| Compound | Symmetry | Functional | Result |
|---|---|---|---|
| YCu6O8 | Fm-3m | DFT (r2SCAN) | log-log slope of magnetic moment versus volume 0.51; K 144 GPa |
| ScFe3 | R-3m | DFT (r2SCAN) | log-log slope of magnetic moment versus volume 0.83; K 122 GPa |
| Y3HfFe8 | R3m | DFT (r2SCAN) | log-log slope of magnetic moment versus volume 0.90; K 114 GPa |
| ZnCr2Te4 | Fd-3m | r2SCAN+rVV10 | log-log slope of magnetic moment versus volume 0.58; K 60.8 GPa |
| Fe6Si5 | C2/m | DFT (r2SCAN) | log-log slope of magnetic moment versus volume 1.75; K 159 GPa |
| Ni2Se | Cmcm | r2SCAN+rVV10 | log-log slope of magnetic moment versus volume 1.05; K 45.1 GPa |
| Fe3Ni2 | Immm | DFT (r2SCAN) | log-log slope of magnetic moment versus volume 0.52 |
| Sr5Al2Bi | I4/mcm | DFT (r2SCAN) | log-log slope of magnetic moment versus volume -0.02; K 25.6 GPa |
| YFe2 | I4_1/amd | DFT (r2SCAN) | log-log slope of magnetic moment versus volume 0.84; K 95.6 GPa |
| RhIrO4 | Cmmm | DFT (r2SCAN) | log-log slope of magnetic moment versus volume 1.52; K 272 GPa |
| Ba4Bi2N | I4/mmm | r2SCAN+rVV10 | log-log slope of magnetic moment versus volume -0.06; K 35.1 GPa |
| Ba4SnSb | I4_1/amd | DFT (r2SCAN) | log-log slope of magnetic moment versus volume 0.12; K 23.4 GPa |
| CaNi3 | R-3m | DFT (r2SCAN) | log-log slope of magnetic moment versus volume 1.60; K 115 GPa |
| Ti3MnCo4 | R-3m | DFT (r2SCAN) | log-log slope of magnetic moment versus volume 1.23; K 164 GPa |
| BaRhIrCu | R3m | DFT (r2SCAN) | log-log slope of magnetic moment versus volume 1.73; K 80.7 GPa |
| CoRuAlSi | Pmmm | DFT (r2SCAN) | log-log slope of magnetic moment versus volume 4.95; K 235 GPa |